First-principles data

compound  symmetry  method  computed VBM–CBM gap [eV]
Sr2ScCrAsO3  No. 129  HSE06 hybrid DFT  0.00